| Crystal | Symmetry | Case | Functional | Result |
|---|---|---|---|---|
| ReCoGa4 | F222 | - | r²SCAN | ρ_calc 10.53 g/cm3; cohesive energy 4.02 eV/atom |
| Y2HgGa3 | Fmmm | no spin | r²SCAN | ρ_calc 7.59 g/cm3; cohesive energy 3.52 eV/atom; electronic DOS g(E_F) 0.49 per eV per atom |